Computed values

r²SCAN run on Y2Be2GeO7 (P-421m) finished: strongest infrared line = 913 cm-1, strongest infrared line's intensity = 1233 km/mol, total infrared intensity = 9075 km/mol, highest polar longitudinal frequency = 1023 cm-1